Calculated properties

InTaF6 (R-3) was studied in PBEsol, where its mean clamped-ion dielectric constant equals 2.301, its orientationally averaged refractive index in the long-wavelength limit equals 1.517 and its birefringence (ne − no) equals 0.024. Sr4Sb2S (I4/mmm, no. 139) was studied in PBEsol (remark: doubtful), where its mean clamped-ion dielectric constant equals 9.688 and its orientationally averaged refractive index in the long-wavelength limit equals 3.112. MgCaSrAsP (Cmc21, no. 36) was studied in r2SCAN+D3(BJ)-ATM, where its mean clamped-ion dielectric constant equals 7.414 and its orientationally averaged refractive index in the long-wavelength limit equals 2.723. Within AK13, Pt2RbSe3 (R-3m, no. 166) is found to have a mean clamped-ion dielectric constant of 7.368 and an orientationally averaged refractive index in the long-wavelength limit of 2.714. Within r2SCAN+D3(BJ)-ATM, cubic barium zirconium oxide (Pm-3m, no. 221) is found to have a mean clamped-ion dielectric constant of 4.484, an orientationally averaged refractive index in the long-wavelength limit of 2.118 and a birefringence (ne − no) of 0.000. In the lab, BaZrO3 (Pm-3m) shows an electronic permittivity of 4. Al2InN3 (P3m1, no. 156) (+2.25% equibiaxial strain in (10-10), other strain components zero) was studied in r2SCAN (remark: doubtful), where its mean clamped-ion dielectric constant equals 5.310 and its orientationally averaged refractive index in the long-wavelength limit equals 2.304. Rb6Fr2TeSe3 (Fmm2, no. 42) was studied in PBEsol, where its mean clamped-ion dielectric constant equals 3.623 and its orientationally averaged refractive index in the long-wavelength limit equals 1.903. CdHe2SnF6 (Fm-3m, no. 225) was studied in EV93, where its mean clamped-ion dielectric constant equals 2.023, its orientationally averaged refractive index in the long-wavelength limit equals 1.422 and its birefringence (ne − no) equals 0.000. Bi3Mg4Cs (P4/mmm, no. 123) was studied in PBEsol (remark: doubtful), where its mean clamped-ion dielectric constant equals 11.41 and its orientationally averaged refractive index in the long-wavelength limit equals 3.378. Within PBEsol, In2SSe2 (Cc, no. 9) (remark: doubtful) is found to have a mean clamped-ion dielectric constant of 7.463 and an orientationally averaged refractive index in the long-wavelength limit of 2.732. Within r2SCAN, lithium azide (C2/m, no. 12) is found to have a mean clamped-ion dielectric constant of 2.764 and an orientationally averaged refractive index in the long-wavelength limit of 1.662. Within r2SCAN, TaLaBa2Se6 (R-3, no. 148) (remark: doubtful) is found to have a mean clamped-ion dielectric constant of 8.750 and an orientationally averaged refractive index in the long-wavelength limit of 2.958.